DFT results

1. TiO(SeO4) (C2/c): DFT-r2SCAN ΔE_hull 19 meV per atom, crystal binding energy relative to isolated atoms 4.81 eV atom⁻¹, crystal density 3.73 g cm⁻³
2. Cs3VO3S (P21/m): r²SCAN+rVV10 ΔE_hull 0.0 meV per atom, crystal binding energy relative to isolated atoms 4.59 eV atom⁻¹, crystal density 4.36 g cm⁻³
3. C11H9FN2O2 (P-1): r²SCAN+rVV10 ΔE_hull 248 meV per atom, crystal binding energy relative to isolated atoms 5.15 eV atom⁻¹, crystal density 1.58 g cm⁻³
4. CsAs4O6I (P6/mmm): r²SCAN+rVV10 ΔE_hull 0.0 meV per atom, crystal binding energy relative to isolated atoms 4.05 eV atom⁻¹, crystal density 4.65 g cm⁻³, formation energy per atom including spin-orbit coupling -1.420 eV atom⁻¹
5. Pb2LiNaBr6 (R3): r²SCAN+rVV10 ΔE_hull 31 meV per atom, crystal binding energy relative to isolated atoms 3.09 eV atom⁻¹, crystal density 5.01 g cm⁻³, formation energy per atom including spin-orbit coupling -1.251 eV atom⁻¹
6. Ca4SbPO (I4mm): DFT-r2SCAN ΔE_hull 5 meV per atom, crystal binding energy relative to isolated atoms 4.32 eV atom⁻¹, crystal density 3.27 g cm⁻³, formation energy per atom including spin-orbit coupling -1.878 eV atom⁻¹
7. MnPbAg2F8 (P2/m): r²SCAN+U ΔE_hull 46 meV per atom, crystal density 5.96 g cm⁻³, formation energy per atom including spin-orbit coupling -2.064 eV atom⁻¹
8. FrAg(NO3)2 (C2/m): DFT-r2SCAN ΔE_hull 0.0 meV per atom, crystal density 4.66 g cm⁻³, formation energy per atom including spin-orbit coupling -0.675 eV atom⁻¹
9. KBr·H2O (Pmma): r²SCAN+rVV10 ΔE_hull 30 meV per atom, crystal binding energy relative to isolated atoms 3.39 eV atom⁻¹, crystal density 2.26 g cm⁻³
10. TlN2O6 (P1): DFT-r2SCAN ΔE_hull 0.0 meV per atom, crystal binding energy relative to isolated atoms 3.61 eV atom⁻¹, crystal density 4.14 g cm⁻³, formation energy per atom including spin-orbit coupling -0.401 eV atom⁻¹
11. AlYbO3 perovskite: DFT-r2SCAN ΔE_hull 23 meV per atom, crystal binding energy relative to isolated atoms 6.23 eV atom⁻¹, crystal density 8.27 g cm⁻³, formation energy per atom including spin-orbit coupling -3.429 eV atom⁻¹
12. OsAcRa2O6 (Fm-3m): DFT-r2SCAN ΔE_hull 0.0 meV per atom, crystal binding energy relative to isolated atoms 5.73 eV atom⁻¹, crystal density 9.43 g cm⁻³, formation energy per atom including spin-orbit coupling -2.570 eV atom⁻¹
13. ZnBeGe2N4 (I-4): DFT-r2SCAN ΔE_hull 38 meV per atom, crystal binding energy relative to isolated atoms 4.54 eV atom⁻¹, crystal density 5.59 g cm⁻³
14. Y2S6O21 (P-1): DFT-r2SCAN ΔE_hull 0.0 meV per atom, crystal binding energy relative to isolated atoms 4.82 eV atom⁻¹, crystal density 3.11 g cm⁻³
15. YbBiBr6 (R3): r²SCAN+rVV10 ΔE_hull 1 meV per atom, crystal binding energy relative to isolated atoms 3.05 eV atom⁻¹, crystal density 5.29 g cm⁻³, formation energy per atom including spin-orbit coupling -1.303 eV atom⁻¹
16. NaBe2AsH2 (P21/m): DFT-r2SCAN ΔE_hull 0.0 meV per atom, crystal binding energy relative to isolated atoms 3.03 eV atom⁻¹, crystal density 2.38 g cm⁻³
17. Sr2CdReO6 (C2/m): DFT-r2SCAN ΔE_hull 29 meV per atom, crystal binding energy relative to isolated atoms 5.24 eV atom⁻¹, crystal density 6.94 g cm⁻³, formation energy per atom including spin-orbit coupling -2.313 eV atom⁻¹
18. Pd2BiLiO4 (P4/nmm): DFT-r2SCAN ΔE_hull 0.0 meV per atom, crystal binding energy relative to isolated atoms 4.08 eV atom⁻¹, crystal density 7.86 g cm⁻³, formation energy per atom including spin-orbit coupling -1.104 eV atom⁻¹
19. Ce2Ge3O9 (P-1): r²SCAN+U ΔE_hull 0.0 meV per atom, crystal density 6.16 g cm⁻³
20. BaGeV2O8 (C2/m): DFT-r2SCAN ΔE_hull 0.0 meV per atom, crystal binding energy relative to isolated atoms 5.76 eV atom⁻¹, crystal density 4.15 g cm⁻³
21. Rb3Ca2Cl7 (I4/mmm): r²SCAN+rVV10 ΔE_hull 21 meV per atom, crystal binding energy relative to isolated atoms 3.91 eV atom⁻¹, crystal density 2.57 g cm⁻³
22. KThO(AsO4) (C2/c): DFT-r2SCAN ΔE_hull 88 meV per atom, crystal binding energy relative to isolated atoms 5.56 eV atom⁻¹, crystal density 5.07 g cm⁻³, formation energy per atom including spin-orbit coupling -2.581 eV atom⁻¹
23. Co5RbS8 (C2/m): DFT-r2SCAN ΔE_hull 15 meV per atom, crystal binding energy relative to isolated atoms 4.03 eV atom⁻¹, crystal density 4.62 g cm⁻³
24. BiAsO4 (I4_1/a): DFT-r2SCAN ΔE_hull 0.0 meV per atom, crystal binding energy relative to isolated atoms 4.18 eV atom⁻¹, crystal density 7.60 g cm⁻³, formation energy per atom including spin-orbit coupling -1.334 eV atom⁻¹ [measured: density = 7.64 g/cm³ (tetrarooseveltite, scheelite type, from X-ray cell); BiAsO4 (phase not stated): formation enthalpy = -795.21 kJ/mol (298.15 K)]
25. Rh2O3(II)-type Ga2O3: DFT-r2SCAN ΔE_hull 77 meV per atom, crystal binding energy relative to isolated atoms 4.85 eV atom⁻¹, crystal density 6.63 g cm⁻³ [measured: Ga2O3 (α (corundum type), R-3c): density = 6.4762 g/cm³ (297 K, X-ray density); Ga2O3 (β, monoclinic, C2/m): cohesive energy = 4.9031 eV per atom (0 K)]
26. TlCs2HCl6 (I4mm): r²SCAN+rVV10 ΔE_hull 18 meV per atom, crystal binding energy relative to isolated atoms 2.92 eV atom⁻¹, crystal density 3.93 g cm⁻³, formation energy per atom including spin-orbit coupling -1.503 eV atom⁻¹
27. FeI3Br4 (Imm2): r²SCAN+U+rVV10 ΔE_hull 132 meV per atom, crystal density 3.93 g cm⁻³, formation energy per atom including spin-orbit coupling -0.226 eV atom⁻¹
28. C25H34O3 (P1): r²SCAN+rVV10 ΔE_hull 138 meV per atom, crystal binding energy relative to isolated atoms 4.69 eV atom⁻¹, crystal density 1.24 g cm⁻³
29. C8H7EuO9S (P-1): r²SCAN+rVV10 ΔE_hull 137 meV per atom, crystal binding energy relative to isolated atoms 5.17 eV atom⁻¹, crystal density 2.60 g cm⁻³
30. Mn3MgCu2O8 (P4_332): r²SCAN+U ΔE_hull 4 meV per atom, crystal density 5.17 g cm⁻³
31. ReAmH9 (P6_3/mmc): DFT-r2SCAN ΔE_hull 0.0 meV per atom, crystal binding energy relative to isolated atoms 3.06 eV atom⁻¹, crystal density 7.73 g cm⁻³, formation energy per atom including spin-orbit coupling -0.226 eV atom⁻¹
32. (C6H18N2)Cl2 (P-1): r²SCAN+rVV10 ΔE_hull 118 meV per atom, crystal binding energy relative to isolated atoms 3.89 eV atom⁻¹, crystal density 1.33 g cm⁻³